Simulation summary

When monoclinic Ho2ZnTiO6 in P2_1/m is calculated with GGA-PBEsol, the density is 8.04 g/cm³.
When tetragonal MgBeI4 in I4_1/a is calculated with r²SCAN, the density is 3.94 g/cm³, the energy above competing phases is 44 meV/atom and the cohesive energy is 2.66 eV/atom.
We ran r2SCAN+U on cubic LiV2O4 in Fd-3m and found that its density is 4.11 g/cm³, its energy above competing phases is 23 meV/atom and its states at Fermi level is 0.07 per eV per atom.
When tetragonal Cu2MoSe4 in I-42m is calculated with r2SCAN+rVV10, the density is 5.51 g/cm³ and the cohesive energy is 3.98 eV/atom.
When cubic PdSbTe in P2_13 is calculated with r²SCAN, the density is 8.18 g/cm³, the cohesive energy is 3.35 eV/atom and the states at Fermi level is 0.444 per eV per atom.
We ran GGA-PBE on orthorhombic TaNb2Bi3 in Cmme and found that its density is 10.80 g/cm³, its energy above competing phases is 40 meV/atom, its cohesive energy is 4.91 eV/atom and its states at Fermi level is 0.77 per eV per atom.
When monoclinic Rb3NaGe4 in Cc is calculated with r²SCAN, the density is 3.40 g/cm³, the energy above competing phases is 28 meV/atom and the cohesive energy is 2.60 eV/atom.
We ran r2SCAN+rVV10 on AsF5 in I4/m and found that its density is 3.87 g/cm³, its energy above competing phases is 25 meV/atom and its cohesive energy is 3.47 eV/atom.
When Cs3CoFeO5 in Pm is calculated with PBE+U, the density is 4.35 g/cm³.
We ran rev-vdW-DF2 on α-tin(II) sulfide in Pnma and found that its density is 5.08 g/cm³ and its energy above competing phases is -123 meV/atom. Measurements on SnS (Pnma) find a density of 5.08 g/cm³ (288 to 298 K).
We ran r²SCAN on tetragonal Nb2ReB2 in P4/mbm and found that its density is 10.90 g/cm³, its cohesive energy is 7.28 eV/atom and its states at Fermi level is 0.31 per eV per atom.
We ran r2SCAN+U on rosiaite-type manganese antimonate and found that its density is 5.96 g/cm³.